Computed values

| Compound | Space group | Method | Energy above hull [meV/atom] | Cohesive energy [eV/atom] | Density [g/cm³] | Formation energy with spin-orbit coupling [eV/atom] |
|---|---|---|---|---|---|---|
| C6H11I3N2 | P-1 | r2SCAN+rVV10 | 172 | 4.05 | 2.77 | -0.144 |